Calculated properties

K$_3$CdNi$_2$F$_9$ (P$\bar{3}$m1); hybrid DFT (HSE06); sizes of the largest moments within atomic spheres (Ni) 1.75 μB
Ti$_4$ZnInO$_2$ (P$\bar{6}$m2), -1.2% biaxial strain in the (10-10) plane; PET-OMAD-S (machine-learned potential); lowest optical phonon at the zone centre (negative if imaginary) 71.32 cm⁻¹
Al$_2$VO(BO$_3$)$_2$ (R32); r²SCAN+U and HSE06; strongest infrared line 1285 cm-1; strongest infrared line's intensity 4520 km/mol; total infrared intensity 9008 km/mol; highest polar longitudinal frequency 1415 cm-1
PtGaGeSe₆ (Cm); r²SCAN+D4; shear modulus 20 GPa; Young's modulus 53 GPa